First-principles data

r2SCAN with spin–orbit coupling run on BaMgZnV2O8 [Iba2] finished: valence-band spin splitting = 0.00 meV, spin splitting of the conduction band = 0.00 meV
r2SCAN with spin–orbit coupling run on AsO6Sr2Y [R-3] finished: valence-band spin splitting = 0.00 meV, valence-band spin-splitting strength αv = 0.00 eV Å, spin splitting of the conduction band = 0.00 meV, coefficient α of the linear-in-k spin splitting in the conduction band = 0.00 eV Å
r2SCAN with spin–orbit coupling run on C11H10BrN3O [P-1] finished: valence-band spin splitting = 0.00 meV, valence-band spin-splitting strength αv = 0.00 eV Å, spin splitting of the conduction band = 0.00 meV, coefficient α of the linear-in-k spin splitting in the conduction band = 0.00 eV Å
r2SCAN with spin–orbit coupling run on Mg2Ti3O8 [P63mc] finished: valence-band spin splitting = 1 meV, spin splitting of the conduction band = 0.00 meV
r2SCAN with spin–orbit coupling run on Be2Br8CsY [R-3] finished: valence-band spin splitting = 0.00 meV, valence-band spin-splitting strength αv = 0.00 eV Å, spin splitting of the conduction band = 0.00 meV, coefficient α of the linear-in-k spin splitting in the conduction band = 0.00 eV Å
r2SCAN with spin–orbit coupling run on C22H8F8 [P-1] finished: valence-band spin splitting = 0.00 meV, valence-band spin-splitting strength αv = 0.00 eV Å, spin splitting of the conduction band = 0.00 meV, coefficient α of the linear-in-k spin splitting in the conduction band = 0.00 eV Å
r2SCAN with spin–orbit coupling run on BaC2O6Sr [C2/c] finished: valence-band spin splitting = 0.00 meV, valence-band spin-splitting strength αv = 0.00 eV Å, spin splitting of the conduction band = 0.00 meV, coefficient α of the linear-in-k spin splitting in the conduction band = 0.00 eV Å
r2SCAN with spin–orbit coupling run on C22H14Cl2F4N6O2Zn [C2] finished: valence-band spin splitting = 1 meV, spin splitting of the conduction band = 0.00 meV
r2SCAN with spin–orbit coupling run on Li2ThBr6 [P-31m] finished: valence-band spin splitting = 0.00 meV, valence-band spin-splitting strength αv = 0.00 eV Å, spin splitting of the conduction band = 0.00 meV, coefficient α of the linear-in-k spin splitting in the conduction band = 0.00 eV Å
r2SCAN with spin–orbit coupling run on C12H6N18ORb2 [C2/c] finished: valence-band spin splitting = 0.00 meV, valence-band spin-splitting strength αv = 0.00 eV Å, spin splitting of the conduction band = 0.00 meV, coefficient α of the linear-in-k spin splitting in the conduction band = 0.00 eV Å
r2SCAN with spin–orbit coupling run on BiHK4 [Cmcm] finished: valence-band spin splitting = 0.00 meV, valence-band spin-splitting strength αv = 0.00 eV Å, spin splitting of the conduction band = 0.00 meV, coefficient α of the linear-in-k spin splitting in the conduction band = 0.00 eV Å
r2SCAN with spin–orbit coupling run on calcium thioaluminate [Cccm] finished: valence-band spin splitting = 0.00 meV, valence-band spin-splitting strength αv = 0.00 eV Å, spin splitting of the conduction band = 0.00 meV, coefficient α of the linear-in-k spin splitting in the conduction band = 0.00 eV Å
r2SCAN with spin–orbit coupling run on thallium hexachloroplatinate [Fm-3m] finished: valence-band spin splitting = 0.00 meV, valence-band spin-splitting strength αv = 0.00 eV Å, spin splitting of the conduction band = 0.00 meV, coefficient α of the linear-in-k spin splitting in the conduction band = 0.00 eV Å
r2SCAN with spin–orbit coupling run on K2BiWO4(PO4) [Ibca] finished: valence-band spin splitting = 0.00 meV, valence-band spin-splitting strength αv = 0.00 eV Å, spin splitting of the conduction band = 0.00 meV, coefficient α of the linear-in-k spin splitting in the conduction band = 0.00 eV Å
r2SCAN with spin–orbit coupling run on F7KTl2 [Cmmm] finished: valence-band spin splitting = 0.00 meV, valence-band spin-splitting strength αv = 0.00 eV Å, spin splitting of the conduction band = 0.00 meV, coefficient α of the linear-in-k spin splitting in the conduction band = 0.00 eV Å
r2SCAN with spin–orbit coupling run on O4RbTlU [I4mm] finished: valence-band spin splitting = 18 meV, valence-band spin-splitting strength αv = 0.21 eV Å, spin splitting of the conduction band = 35 meV, coefficient α of the linear-in-k spin splitting in the conduction band = 0.20 eV Å
r2SCAN with spin–orbit coupling run on benitoite-type Ge3O9TaTl finished: valence-band spin splitting = 19 meV, spin splitting of the conduction band = 10 meV, coefficient α of the linear-in-k spin splitting in the conduction band = 0.13 eV Å
r2SCAN with spin–orbit coupling run on Bi2CaMgSr [Cmc21] finished: valence-band spin splitting = 20 meV, valence-band spin-splitting strength αv = 0.63 eV Å, spin splitting of the conduction band = 0.00 meV, coefficient α of the linear-in-k spin splitting in the conduction band = 0.26 eV Å
r2SCAN with spin–orbit coupling run on 2H-MoSeS [P63mc] finished: valence-band spin splitting = 0.00 meV, spin splitting of the conduction band = 8 meV
r2SCAN with spin–orbit coupling run on Ca3I2N2Yb [P3m1] finished: valence-band spin splitting = 18 meV, valence-band spin-splitting strength αv = 0.09 eV Å, spin splitting of the conduction band = 6 meV, coefficient α of the linear-in-k spin splitting in the conduction band = 0.25 eV Å
r2SCAN with spin–orbit coupling run on CuILaP [R-3m] finished: valence-band spin splitting = 0.00 meV, valence-band spin-splitting strength αv = 0.00 eV Å, spin splitting of the conduction band = 0.00 meV, coefficient α of the linear-in-k spin splitting in the conduction band = 0.00 eV Å
r2SCAN with spin–orbit coupling run on VO2F [Cc] finished: valence-band spin splitting = 0.00 meV, spin splitting of the conduction band = 22 meV
r2SCAN with spin–orbit coupling run on C7H11NOS [P-1] finished: valence-band spin splitting = 0.00 meV, valence-band spin-splitting strength αv = 0.00 eV Å, spin splitting of the conduction band = 0.00 meV, coefficient α of the linear-in-k spin splitting in the conduction band = 0.00 eV Å
r2SCAN with spin–orbit coupling run on cubic yttrium oxyfluoride [F-43m] finished: valence-band spin splitting = 29 meV, spin splitting of the conduction band = 0.00 meV